DFT results

Formula	Method	Work of separation [J/m²]	Shortest distance across [Å]	Contact potential [eV]
dysprosium dihydride (111)/niobium(110) junction	r2SCAN+rVV10	2.29	1.99	-1.75